Crystal & Space group & System & Functional & Remark & Result \\
\hline
Al$_4$Fe$_3$ & C2/m, monoclinic & - & PET-OMat-S (machine-learned potential) & doubtful: it relaxed to a cell whose proportions differ from the given one's by over 8% & bulk modulus B 124 GPa \\
Ru$_2$Ba$_3$LiO$_9$ & Cmcm, orthorhombic & neutral oxygen vacancy, O-rich & r²SCAN & - & ΔE$_f$ 1.91 eV \\
GaSe$_2$ & P1, triclinic & +0.8% [100] uniaxial strain & TASK & doubtful & harmonic mean of the directional hole effective masses 1.036 mₑ \\
triclinic ruthenium tetraphosphide & - & absolute temperature 300 K & r²SCAN & - & frequency at which the normalised accumulated lattice thermal conductivity reaches 50% 97 cm-1; frequency at which the normalised accumulated lattice thermal conductivity reaches 90% 181 cm-1 \\